{"formula": "LaCuS2", "sg": "P21/c", "case": "Cu on La's site", "xc": "r²SCAN with HSE06 band edges", "(−1/−2) defect level above the top of the valence band [eV]": 1.01, "(−1/−2) defect level below the bottom of the conduction band [eV]": 1.19}